Computed values

DFT-PBEsol gives Cu2AlS3 [No. 8] a unit cell volume of 212.7 Å³ and a number of atoms in the cell of 12.
DFT (r2SCAN) gives TaW2 [No. 164] a unit cell volume of 49.38 Å³, a number of formula units Z of 1 and a volume per atom of 16.46 Å³.
HISS gives TaNb5 [No. 216] a unit cell volume of 441.0 Å³, a number of atoms in the cell of 24 and a volume per atom of 18.38 Å³.
DFT-PBE predicts that SrCaCu2Se4 [No. 123] has a unit cell volume of 195.6 Å³ and a number of formula units Z of 1.
MS0 gives WVCSi [No. 25] a unit cell volume of 49.55 Å³ and a number of formula units Z of 1.
DFT (LDA) gives HfSSe [P3m1] a unit cell volume (3 atoms) of 65.93 Å³.
DFT (r2SCAN) predicts that SrRhAg2F8 [No. 119] has a unit cell volume (Z = 2) of 326.6 Å³.
DFT (LDA) gives Cd8S3Se3Te2 [P4mm] a unit cell volume of 359.6 Å³, a number of atoms in the cell of 16 and a volume per atom of 22.48 Å³.
optB88-vdW predicts that PtSeTe [No. 156] has a unit cell volume (Z = 1) of 72.68 Å³.
DFT-PBE gives BaCaHf2O6 [No. 123] a unit cell volume of 144.1 Å³, a number of formula units Z of 1 and a volume per atom of 14.41 Å³.
DFT-PBE gives Al2PSb [No. 160] a unit cell volume (hexagonal axes) of 302.5 Å³, a number of formula units Z of 3 and a volume per atom of 25.21 Å³.
DFT-PBEsol predicts that ZrNi4In [No. 216] has a unit cell volume (Z = 4) of 318.7 Å³ and a volume per atom of 13.28 Å³.
r2SCAN+rVV10 gives PbS2 [No. 164] a unit cell volume (3 atoms) of 72.84 Å³.
DFT-PBEsol predicts that PdGeBi [No. 12] has a unit cell volume (Z = 4) of 262.0 Å³ and a volume per atom of 21.84 Å³.
PET-OMat-S (machine-learned potential) predicts that Ni2InSb [Immm] has a unit cell volume of 130.5 Å³ and a number of formula units Z of 2.
RPBE gives NaNiO2 [No. 194] a unit cell volume (Z = 2) of 100.3 Å³.
DFT-PBEsol predicts that Zr5CN4 [No. 71] has a unit cell volume of 239.7 Å³ and a number of atoms in the cell of 20.
DFT-PBEsol predicts that In2GaAl3N6 [No. 8] has a unit cell volume of 290.9 Å³ and a number of atoms in the cell of 24.
r2SCAN+D3(BJ) gives C18H16S2 [No. 14] a unit cell volume (72 atoms) of 702.3 Å³ and a volume per atom of 9.755 Å³.
DFT-PBEsol predicts that Ba2Sn3PbTe6 [No. 8] has a unit cell volume of 841.8 Å³ and a number of atoms in the cell of 24.
SevenNet-0 (machine-learned potential) predicts that hexagonal close-packed Sn has a unit cell volume (2 atoms) of 55.94 Å³.
DFT (r2SCAN) gives NbMo15 [Pm-3m] a unit cell volume (Z = 1) of 252.0 Å³.
DFT (LDA) gives Ga4TeSe2S [No. 6] a unit cell volume of 194.8 Å³ and a number of atoms in the cell of 8.
DFT (r2SCAN) predicts that Sc6TcO12 [R-3] has a unit cell volume (hexagonal axes) of 642.4 Å³ and a number of formula units Z of 3.